Computed values

When Tl4TiO4 in I41/a is calculated with DFT-r2SCAN, the density-of-states mass of the electrons is 1.01 mₑ, the electron mass in the lightest direction is 0.71 mₑ, the electron mass in the heaviest direction is 0.71 mₑ, the electrons' distance to the next band at their edge is 0.30 eV, the density-of-states mass of the holes is 6.66 mₑ and the hole mass in the lightest direction is 0.93 mₑ.
We ran DFT-r2SCAN on ScIrAl in Pnma and found that its density is 8.58 g/cm³, its cohesive energy is 5.95 eV/atom and its states at Fermi level is 0.54 per eV per atom.
When LiPtAl2 in Fm-3m is calculated with phonons alone in r²SCAN, at 300 K, the mean free path of electrons at 300 K in r2SCAN is 18.8 nm.
We ran rev-vdW-DF2 on a free-standing 2D crystal of alpha-GeSe in Pnma (4 layers thick) and found that its cleavage energy is 0.49 J/m².
We ran DFT-r2SCAN on HSi3O5F in Ama2 and found that its magnetic moment is 0.00 μB per atom.
When Mg2Pd5CdPb2 in I4/m is calculated with PBEsol, Reuss's bound at 300 K, the Reuss bulk modulus at 300 K by PBEsol is 105 GPa.
When MgCr2VS6 in R-3 is calculated with r²SCAN+rVV10, the formation energy is -1.12 eV per atom.
When NbTiMo2 in Fm-3m is calculated with PET-MAD-S 1.6 (machine-learned potential), the lowest optical phonon at the zone centre (negative if imaginary) is 151.6 cm⁻¹.
When LuBi(BO3)2 in P21 is calculated with DFT-HSE06, the computed band gap is 5.23 eV.
We ran DFT-PBE on Ni2BeSi in P21 and found that its volume is 10.3 Å³ per atom.
We ran DFT-r2SCAN on VCr3N in P4/mmm and found that its shear modulus is 131 GPa and its Young's modulus is 309 GPa.
We ran rev-vdW-DF2 on Sn2Ge2SeTe3 in Pm (ε_biax = +1% in the (001) plane, all other strains zero) and found that its computed smallest direct gap is 0.471 eV.